PET-OMAD-S (machine-learned potential) run on InGaN2 (space group R3m) finished: third-law entropy at 298.15 K = 80.08 J/(mol K)
DFT-PBEsol run on Al₂PSb (space group P3m1) finished: third-law entropy at 298.15 K = 111.80 J/(mol K)